First-principles data

r2SCAN meta-GGA run on TiIrGe in Pnma finished: unit-cell volume (12 atoms) = 182.9 Å³, volume per atom = 15.24 Å³